First-principles data

r2SCAN meta-GGA run on NaTcRhP2 (space group I-4m2) finished: unit cell volume (10 atoms) = 156.9 Å³
GGA-PBEsol run on TiMo2Si2C5 (space group P3m1, trigonal) finished: volume of the conventional unit cell = 116.6 Å³, number of atoms in the cell = 10
HSE06 hybrid DFT run on NdTeF (space group P4/nmm, tetragonal) finished: conventional cell volume = 133.7 Å³, number of formula units Z = 2
r2SCAN meta-GGA run on TiNiAl (space group P63/mmc) finished: cell volume V (6 atoms) = 82.19 Å³, volume per atom = 13.70 Å³
GGA-PBEsol run on GeC5 (space group P3m1) finished: unit-cell volume = 45.68 Å³, number of formula units Z = 1
r2SCAN meta-GGA run on Sc2GaN3 (space group Cmc2_1, orthorhombic) finished: cell volume V (Z = 4) = 303.6 Å³
rVV10 run on CaMgBiI (space group R-3m, rhombohedral) finished: volume of the unit cell (hexagonal axes) = 835.0 Å³, number of formula units Z = 6, volume per atom = 34.79 Å³
r2SCAN meta-GGA run on IrRh4Cu2 (space group Imm2, orthorhombic) finished: unit cell volume = 185.7 Å³, number of formula units Z = 2
r²SCAN+U run on LiNiTiO4 (space group C2/c, monoclinic) finished: unit cell volume (Z = 4) = 281.1 Å³
r2SCAN meta-GGA run on β-Na2S2 (space group P6_3/mmc, hexagonal) finished: cell volume V = 176.8 Å³, number of atoms in the cell = 8, volume per atom = 22.10 Å³
r2SCAN meta-GGA run on KNaPuF6 (space group P-31c, trigonal) finished: cell volume (18 atoms) = 333.7 Å³, volume per atom = 18.54 Å³
GGA-PBEsol run on IrNiSi4 (space group R-3m, rhombohedral) finished: conventional cell volume (hexagonal axes, 18 atoms) = 255.0 Å³